First-principles data

Formula	Space group	Theory	Computed least direct gap [eV]	Computed band gap with spin-orbit coupling [eV]
GeSi2N4	Cc	HSE06	5.33	5.24